- double perovskite Sr2InTaO6, V_O^0 center, 4e (0.19, 0.02, 0.26), O-rich environment: r2SCAN meta-GGA formation energy 5.30 eV